Simulation summary

At the PW91 level, cubic SiPb (Pm-3m) shows a volume of the conventional unit cell (Z = 1) of 48.25 Å³.
According to DFT (r2SCAN), orthorhombic KScZr2O6 (Amm2) has a cell volume of 282.0 Å³ and a number of atoms in the cell of 20.
At the DFT (PBE) level, rhombohedral PbSnS2 (R-3m) shows a conventional cell volume (hexagonal axes, Z = 3) of 311.9 Å³.
According to DFT (r2SCAN), Cu2GaAlTe4 (I-4) has a cell volume of 437.4 Å³ and a number of formula units Z of 2.
According to DFT (PBEsol), hexagonal Ir3Pt (P63/mmc) has a volume of the unit cell (Z = 2) of 114.8 Å³ and a volume per atom of 14.35 Å³.
According to MACE-MPA-0 (machine-learned potential), YPd2Si2 (I4/mmm) has a cell volume of 171.9 Å³ and a number of atoms in the cell of 10.
According to hybrid DFT (HSE06), hexagonal Ba3GaN3 (P63/m) has a conventional cell volume (Z = 2) of 320.3 Å³ and a volume per atom of 22.88 Å³.
According to DFT (PBEsol), orthorhombic NaAgTe2O7 (Imma) has a conventional cell volume of 563.4 Å³ and a number of atoms in the cell of 44.